Computed values

PBEsol predicts that tetragonal VCr2 (I4/mmm, no. 139) has a volume of the unit cell of 69.79 Å³ and a number of formula units Z of 2. r²SCAN gives rhombohedral Co3FeS8 (R-3, no. 148) a cell volume (hexagonal axes, 36 atoms) of 498.2 Å³ and a volume per atom of 13.84 Å³. SOGGA gives Au2InSn2Sb (P-4m2) a cell volume V of 145.9 Å³, a number of formula units Z of 1 and a volume per atom of 24.32 Å³. PET-OMAD-S (machine-learned potential) gives trigonal HfZrCN (P3m1, no. 156) a cell volume V (4 atoms) of 48.19 Å³. PBEsol gives TiRhCuAl (P4mm) a conventional cell volume of 54.57 Å³ and a number of atoms in the cell of 4. PBEsol predicts that hexagonal La2AgSi3 (P-6m2, no. 187) has a unit cell volume (6 atoms) of 131.7 Å³. r2SCANh predicts that LuCd2TaO6 (R3) has a cell volume V (hexagonal axes, Z = 3) of 392.1 Å³ and a volume per atom of 13.07 Å³. SevenNet-0 (machine-learned potential) gives trigonal BeHg3Te4 (P3m1, no. 156) a unit cell volume (Z = 1) of 261.1 Å³. r²SCAN gives triclinic BaHg2TcF8 (P-1, no. 2) a cell volume V (Z = 1) of 230.4 Å³. r²SCAN gives tetragonal MgTeO4 (I41md, no. 109) a cell volume of 265.0 Å³ and a number of formula units Z of 4. PBEsol gives orthorhombic B3P2N (Cmc21, no. 36) a volume of the conventional unit cell of 226.5 Å³ and a number of formula units Z of 4. r2SCAN+rVV10 predicts that monoclinic Bi4Te5 (C2/m, no. 12) has a conventional cell volume of 3153 Å³ and a number of atoms in the cell of 90. PBE predicts that tetragonal Pb2TiSnO6 (P4/mmm, no. 123) has a unit-cell volume of 132.2 Å³ and a number of atoms in the cell of 10. MACE-MPA-0 (machine-learned potential) gives cubic GeTe a unit-cell volume of 217.0 Å³ and a number of formula units Z of 4. PBEsol predicts that tetragonal Zr4FeNi (I422, no. 97) has a unit cell volume of 213.4 Å³, a number of atoms in the cell of 12 and a volume per atom of 17.78 Å³. PBE gives B2 TiPt (Pm-3m) a unit-cell volume (2 atoms) of 32.14 Å³. PBEsol gives rhombohedral CsIrS2 (R-3m, no. 166) a unit cell volume (hexagonal axes) of 258.4 Å³, a number of formula units Z of 3 and a volume per atom of 21.53 Å³. r2SCAN+D3(BJ) gives trigonal HfVSe3Te (P3m1, no. 156) a cell volume V (6 atoms) of 143.2 Å³. HSE06 predicts that hexagonal BaPdIn (P-6m2, no. 187) has a unit-cell volume (3 atoms) of 91.88 Å³. AM05 predicts that trigonal Mg6IrAg2 (P-3m1, no. 164) has a unit cell volume (9 atoms) of 163.1 Å³. PBE predicts that rhombohedral Ba3Mg2HgB3O9F3 (R3, no. 146) has a cell volume V (hexagonal axes) of 923.4 Å³ and a number of formula units Z of 3. LDA predicts that tetragonal LaCu2P2 (I4/mmm, no. 139) has a cell volume V of 160.3 Å³ and a number of atoms in the cell of 10. r2SCAN+rVV10 predicts that rhombohedral UHf4C5 (R-3m, no. 166) has a cell volume V (hexagonal axes) of 388.8 Å³ and a number of formula units Z of 3. PBEsol predicts that monoclinic AlBiO3 (C2/m, no. 12) has a volume of the conventional unit cell (Z = 4) of 241.5 Å³ and a volume per atom of 12.08 Å³.